Formula & Symmetry & Functional & Result \\
\hline
YTi$_{3}$ & P6$_{3}$/mmc & PBEsol+DMFT & electronic heat capacity coefficient γ 13.760 mJ/(mol K²) \\
GdCoSi & P4/nmm & r2SCAN & energy above hull 0.0 meV/atom; cohesive energy 5.14 eV/atom; states at Fermi level 0.53 per eV per atom; unenhanced Sommerfeld coefficient 3.75 mJ/(mol K²); density 7.71 g/cm³ \\
LaAg$_{6}$Si$_{2}$ & P4/mmm & r2SCAN & energy above hull 41 meV/atom; cohesive energy 3.62 eV/atom; states at Fermi level 0.33 per eV per atom; unenhanced Sommerfeld coefficient 7.11 mJ/(mol K²); density 8.29 g/cm³ \\
Sc$_{2}$CoAs & Amm2 & PBEsol+DMFT & electronic heat capacity coefficient γ 9.088 mJ/(mol K²) \\